F6 Pb1 Rb1 Sc1 [Imma] / r2SCAN shifted to the HSE06 gap / refractive index in the long-wavelength limit: 1.56 / electronic part of the relative permittivity (εel): 2.44 / index of refraction at 589 nm: 1.58 / double refraction at long wavelengths: 0.038 / birefringence (λ = 589 nm): 0.042 / Abbe number Vd: 46
F7 K2 Mg2 Rb1 [I4/mmm] / r2SCAN shifted to the HSE06 gap / refractive index in the long-wavelength limit: 1.42 / electronic part of the relative permittivity (εel): 2.01 / index of refraction at 589 nm: 1.42 / double refraction at long wavelengths: 0.000 / birefringence (λ = 589 nm): 0.000 / Abbe number Vd: 120
Mg2 O6 Ta1 V1 [R3] / r2SCAN+U shifted to the HSE06 gap / refractive index in the long-wavelength limit: 2.00 / electronic part of the relative permittivity (εel): 3.99 / index of refraction at 589 nm: 2.04 / double refraction at long wavelengths: 0.020 / birefringence (λ = 589 nm): 0.020 / Abbe number Vd: 29
Cs2 F6 K1 Mo1 [Fm-3m] / r2SCAN+U shifted to the HSE06 gap / refractive index in the long-wavelength limit: 1.56 / electronic part of the relative permittivity (εel): 2.43 / index of refraction at 589 nm: 1.57 / Abbe number Vd: 65 / direct optical absorption onset E_onset at 1 μm⁻¹: 6.98 eV / calculated absorption onset energy minus bandgap: 2.58 eV
Br6 In1 Na2 Tl3 [C2/m] / r2SCAN+rVV10 shifted to the HSE06 gap / refractive index in the long-wavelength limit: 2.12 / electronic part of the relative permittivity (εel): 4.50 / index of refraction at 589 nm: 2.26 / double refraction at long wavelengths: 0.033 / birefringence (λ = 589 nm): 0.044 / direct optical absorption onset E_onset at 1 μm⁻¹: 2.55 eV
Cl6 In1 K2 Pu1 [P21/c] / r2SCAN+rVV10 shifted to the HSE06 gap / refractive index in the long-wavelength limit: 1.72 / electronic part of the relative permittivity (εel): 2.96 / index of refraction at 589 nm: 1.75 / double refraction at long wavelengths: 0.017 / birefringence (λ = 589 nm): 0.019 / Abbe number Vd: 31
C14H21BrO3 [P21] / r2SCAN+rVV10 shifted to the HSE06 gap / refractive index in the long-wavelength limit: 1.68 / electronic part of the relative permittivity (εel): 2.81 / index of refraction at 589 nm: 1.69 / double refraction at long wavelengths: 0.080 / birefringence (λ = 589 nm): 0.086 / Abbe number Vd: 62
Ag2SnSiS4 [Pmn21] / r2SCAN shifted to the HSE06 gap / refractive index in the long-wavelength limit: 2.61 / electronic part of the relative permittivity (εel): 6.80 / index of refraction at 589 nm: 2.83 / double refraction at long wavelengths: 0.308 / birefringence (λ = 589 nm): 0.443 / direct optical absorption onset E_onset at 1 μm⁻¹: 2.95 eV
Bi2 Mn1 O6 Ti1 [R3] / r2SCAN+U shifted to the HSE06 gap / refractive index in the long-wavelength limit: 2.40 / electronic part of the relative permittivity (εel): 5.76 / index of refraction at 589 nm: 2.52 / double refraction at long wavelengths: 0.101 / birefringence (λ = 589 nm): 0.129 / Abbe number Vd: 15
Ag1 Cs1 I2 [I4/mcm] / r2SCAN+rVV10 shifted to the HSE06 gap / refractive index in the long-wavelength limit: 2.01 / electronic part of the relative permittivity (εel): 4.05 / index of refraction at 589 nm: 2.08 / double refraction at long wavelengths: 0.091 / birefringence (λ = 589 nm): 0.106 / Abbe number Vd: 20
C8H12Cl6N6O2Sn [P-1] / r2SCAN+rVV10 shifted to the HSE06 gap / refractive index in the long-wavelength limit: 1.79 / electronic part of the relative permittivity (εel): 3.21 / index of refraction at 589 nm: 1.83 / double refraction at long wavelengths: 0.292 / birefringence (λ = 589 nm): 0.333 / Abbe number Vd: 25
Br2 Cs2 I4 V1 [P-1] / r2SCAN+U+rVV10 shifted to the HSE06 gap / refractive index in the long-wavelength limit: 2.38 / electronic part of the relative permittivity (εel): 5.68 / index of refraction at 589 nm: 1.94 / double refraction at long wavelengths: 0.264 / birefringence (λ = 589 nm): 0.276 / direct optical absorption onset E_onset at 1 μm⁻¹: 1.14 eV
Bi1 K1 S3 Sn1 [P21/m] / r2SCAN shifted to the HSE06 gap + spin-orbit coupling / refractive index in the long-wavelength limit: 2.85 / electronic part of the relative permittivity (εel): 8.15 / index of refraction at 589 nm: 3.32 / double refraction at long wavelengths: 0.159 / birefringence (λ = 589 nm): 0.265 / direct optical absorption onset E_onset at 1 μm⁻¹: 1.71 eV
C6H2PO2F5 [P21] / r2SCAN+rVV10 shifted to the HSE06 gap / refractive index in the long-wavelength limit: 1.66 / electronic part of the relative permittivity (εel): 2.75 / index of refraction at 589 nm: 1.69 / double refraction at long wavelengths: 0.235 / birefringence (λ = 589 nm): 0.260 / Abbe number Vd: 27
Br6 Ca1 Na2 Pb1 [R3] / r2SCAN shifted to the HSE06 gap + spin-orbit coupling / refractive index in the long-wavelength limit: 1.90 / electronic part of the relative permittivity (εel): 3.59 / index of refraction at 589 nm: 1.97 / double refraction at long wavelengths: 0.014 / birefringence (λ = 589 nm): 0.016 / Abbe number Vd: 17
Cs1 Pu1 Se3 Zn1 [Cmcm] / r2SCAN+rVV10 shifted to the HSE06 gap / refractive index in the long-wavelength limit: 2.23 / electronic part of the relative permittivity (εel): 4.98 / index of refraction at 589 nm: 2.36 / double refraction at long wavelengths: 0.171 / birefringence (λ = 589 nm): 0.273 / direct optical absorption onset E_onset at 1 μm⁻¹: 2.65 eV